Q: What does r2SCAN+SOC give for neutral Pd on the In site (next to 6 In, 6 Pd and 1 Pt) in PtPd3In4 (R3) (32-atom supercell, elemental reference states) (remark: doubtful)?
A: The defect formation enthalpy ΔHf is 1.22 eV.

Task: estimate the DFT-PBEsol result for neutral Pd on the Ga site in ZrPd6Ga (P4/mmm) (32-atom supercell, elemental reference states).
Answer: defect formation enthalpy ΔHf 2.30 eV

Task: estimate the SevenNet-l3i5 (machine-learned potential) result for a neutral vacancy on the Al sublattice (site 2 of 3) in In4Al3P7 (R3m) (42-atom supercell, elemental reference states) (remark: doubtful: a label or description may not fit the structure that was computed).
Answer: defect formation enthalpy ΔHf 3.03 eV

Task: estimate the r2SCAN+rVV10 result for a neutral vacancy on the Ag sublattice in YAg3Te3 (R-3) (Ag-rich growth conditions).
Answer: defect formation enthalpy ΔHf 0.40 eV

Task: estimate the DFT (r2SCAN) result for neutral Ge on the Si site in CaIr2SiGe (P4/nmm) (30-atom supercell, elemental reference states).
Answer: defect formation enthalpy ΔHf 0.78 eV

Q: What does DFT (r2SCAN) give for a neutral vacancy on the Cu sublattice in Cu3Ga2(SeO3)6 (P21/c) (in the copper-rich limit, 4e position at fractional coordinates 0.12, 0.12, 0.37)?
A: The defect formation enthalpy ΔHf is 3.18 eV.

Q: What does optB86b-vdW give for a neutral Rh vacancy in Mg2RhSi (P63/mmc) (32-atom cell, from the pure elements) (remark: doubtful: it includes the strain energy of another functional's geometry)?
A: The defect formation enthalpy ΔHf is 3.48 eV.

Q: What does DFT (r2SCAN) give for a neutral vacancy on the Mg sublattice in Mg2CdSe3 (Cmc21) (Mg-rich growth conditions)?
A: The defect formation enthalpy ΔHf is 5.56 eV.

Task: estimate the DFT-PBEsol result for a neutral vacancy on the O sublattice (next to 1 Nb) in VNbMo2O10 (P4mm) (28-atom supercell, elemental reference states) (remark: doubtful).
Answer: defect formation enthalpy ΔHf 5.11 eV

Task: estimate the MS0 result for a neutral vacancy on the O sublattice (next to 1 Fe) in LiFePb2O6 (R3) (40-atom supercell, elemental reference states) (remark: doubtful: it includes the strain energy of another functional's geometry).
Answer: defect formation enthalpy ΔHf 2.73 eV

Q: What does r2SCAN+U give for a neutral vacancy on the Co sublattice in spinel CoRh2O4 (Co-rich growth conditions)?
A: The defect formation enthalpy ΔHf is 2.66 eV.

Q: What does DFT (r2SCAN) give for a neutral Si vacancy in diamond cubic Si (Si-rich growth conditions)?
A: The defect formation enthalpy ΔHf is 4.09 eV.
In experiments on Si (Fd-3m), the vacancy formation energy is 3.6 eV (EPR).